Simulation summary

r2SCAN run on orthorhombic LaY2Ge4 (space group Immm, no. 71) finished: ΔEf = -0.87 eV/atom
r2SCAN+U run on monoclinic CsLiMoF6 (space group C2, no. 5) finished: hole mass mh at 5 degrees from [10−1] = 23 m0
r2SCAN+rVV10 run on triclinic C10H4N2S6 (space group P-1, no. 2) finished: 11 component of the elastic stiffness tensor in Voigt notation = 23.3 GPa, 12 component of the elastic stiffness tensor in Voigt notation = 6.0 GPa, 13 component of the elastic stiffness tensor in Voigt notation = 10.9 GPa, 22 component of the elastic stiffness tensor in Voigt notation = 18.7 GPa, 23 component of the elastic stiffness tensor in Voigt notation = 7.8 GPa, 33 component of the elastic stiffness tensor in Voigt notation = 58.6 GPa
PBEsol run on orthorhombic V3C (space group Pnma, no. 62) finished: average volume per atom = 10.7 Å³ per atom
r2SCAN+rVV10 run on monoclinic C8H15F3N4O4 (space group P2_1, no. 4) finished: hole effective mass along b = 5.9 m0, hole effective mass mh* at 7° from [100] = 24 m0
r2SCAN run on tetragonal MgZrMn2Ge2 (space group P4mm, no. 99) finished: average volume per atom = 17.3 Å³ per atom
r2SCAN+rVV10 run on pyrite-type cobalt phosphosulfide finished: ΔEf = -0.68 eV/atom
r2SCAN run on cubic MgNi2Sn (space group Fm-3m, no. 225), dilute Au impurity (remark: it replaces Sn; with a chemical potential of -0.49 eV for the replaced atom) finished: dissolution energy from the elemental solute = -0.05 eV
SevenNet-0 (machine-learned potential) run on tetragonal YCu2AlCd (space group I4mm, no. 107), under an applied pressure of 5 GPa (remark: doubtful: it relaxed to a cell whose proportions differ from the given one's by over 8%) finished: average volume per atom = 17.4 Å³ per atom
r2SCAN+rVV10 run on HfB2(0001) deposited on SrP(10-10) (remark: this method failed a lab check: work of separation) finished: work of separation W_sep = 2.66 J/m^2
HSE06 run on BaZrO3 (space group I4/mcm), Zr on Ba's site (remark: further charges may be stable) finished: (2+/1+) double donor level above the valence band = 3.99 eV, (2+/1+) double donor level below the conduction band = 0.71 eV
r2SCAN shifted to the HSE06 gap run on tetragonal Sr4Zr3O10 (space group I4/mmm, no. 139) finished: absorption threshold for vertical transitions at α = 1 μm⁻¹ = 5.47 eV, calculated blueshift of the absorption onset from the bandgap = 0.70 eV, absorption threshold for vertical transitions at α = 10 μm⁻¹ = 5.84 eV, absorption coefficient at 589 nm from direct transitions = 0.00 per μm, ideal solar conversion efficiency of a 0.5 micron thick PV cell without phonon-assisted absorption = 0.0 %
r2SCAN run on monoclinic Co3Rh2Se8 (space group C2/m, no. 12) finished: magnetic moment = 0.00 μ_B/atom
r2SCAN+U run on monoclinic Li4CrPaO6 (space group C2, no. 5) finished: E above hull = 36 meV/atom, crystallographic density Dx = 5.49 g/cc, formation energy with SOC = -2.759 eV/atom
r2SCAN+rVV10 with HSE06 band edges run on Pr2O2Te(102) on a hexagonal CdSe(10-10) substrate (remark: 4f levels left out) finished: valence-band edge of the film above that of the substrate = 1.13 eV, conduction-band edge of the film above that of the substrate = 1.92 eV
r2SCAN run on strontianite (strontium carbonate) finished: ε∞ = 2.64, ε_ion = 4.47, refraction index = 1.63, optical birefringence = 0.148, below-bandgap Fresnel reflectance = 0.057, electronic polarizability αe = 5.46 Å³ per formula unit [experiment: refractive index = 1.61 (at 589 nm), size of the birefringence = 0.15 (strontianite, single crystal, at 589 nm)]
HSE06 with spin–orbit coupling run on junction between Hg0.5Mg0.5Te and CdTe on CdTe(110) finished: conduction-band edge of the second layer above that of the first layer = 0.173 eV, valence-band edge of the first layer above that of the second layer = -0.060 eV, calculated band gap Eg of the first layer = 1.154 eV, calculated band gap Eg of the second layer = 1.266 eV
PBEsol run on triclinic Ba2SiGeTe6 (space group P-1, no. 2), P-1 chemical order, 100% hetero-pairs (remark: doubtful) finished: hole effective mass (harmonic mean over directions) = 0.399 m0
r2SCAN+U run on Ba2Ni(OH)6 (space group P21/c) finished: largest on-site spin moment (sphere-integrated) = 1.71 Bohr magnetons, avg. spin splitting (VBM − 1 eV to VBM) = 0.010 eV, mean spin-splitting energy over the first 1 eV of the unoccupied bands = 0.020 eV, energy change from the most favourable altermagnetic order to the most favourable competing order = 0.3 meV per magnetic atom
r2SCAN run on tetragonal Ti4CuZn3 (space group P4/mmm, no. 123) finished: density of states at the Fermi level = 0.55 per eV per atom
r2SCAN run on rhombohedral Sc2Pd3In2 (space group R-3m, no. 166) finished: average volume per atom = 19.2 Å³ per atom
HSE06 run on Y3MoO7 (space group C2221), (110) surface, ending in half a plane of O over 3 O, Y2Mo2, 3 O, 2 O and 2 O, from the bulk band edges finished: E_vac − E_CBM = 4.16 eV
r2SCAN with HSE06 band edges run on monoclinic Ba2Mg3F10 (space group C2/m, no. 12) (remark: only lower bounds) finished: Fermi-level limit for hole doping measured upward from the top of the valence band = 0.39 eV
HSE06 run on tetragonal Pt5InSb (space group P4/mmm, no. 123) finished: calculated band gap = 0.00 eV
r2SCAN run on tetragonal YAg8Ga4 (space group I4/mmm, no. 139) finished: lightness (L*) = 86, a* value = 1, b* = 6, C* (CIELAB color) = 6
BEEF-vdW run on hexagonal MoNi5 (space group P-62m, no. 189) finished: density of states within about 0.2 eV of the Fermi energy = 1.223 states/eV per atom
r2SCAN run on monoclinic La6C2NF3 (space group C2/m, no. 12) finished: optical dielectric constant (real part, 633 nm) = 0.61, Im(ε) at 633 nm = 3.2
PBEsol run on Zr3Ni3Al2Ga (space group Amm2) finished: density of states within about 0.2 eV of the Fermi energy = 0.510 states/eV per atom
r2SCAN with spin–orbit coupling run on tetragonal Cr5Ir (space group P4/mmm, no. 123) finished: orbital moment μL of Ir for spins parallel to the c axis = -0.144 Bohr magnetons, μ_orb of Ir (spins ∥ [110]) = -0.138 Bohr magnetons
r2SCAN run on monoclinic Y3PtSn3 (space group C2/m, no. 12) finished: D(EF) with spin-orbit interaction = 0.53 per eV per atom
r2SCAN+rVV10 run on trigonal SrYInBr6 (space group P-31c, no. 163) finished: E above hull = 44 meV/atom, cohesion energy = 3.86 eV/atom, crystallographic density Dx = 3.86 g/cc
r2SCAN+U run on rhombohedral RaPuF6 (space group R-3m, no. 166) finished: E above hull = 59 meV/atom, crystallographic density Dx = 4.28 g/cc